First-principles data

With r2SCAN, we obtain for Zr6Au16Al7 in Fm-3m a unit cell volume of 2057 Å³, a number of formula units Z of 4 and a volume per atom of 17.73 Å³.
Calculations on monoclinic strontium magnesium arsenide Sr2Mg2As3 in C2/m, no. 12 with r2SCAN yield a unit cell volume (Z = 4) of 728.8 Å³ and a volume per atom of 26.03 Å³.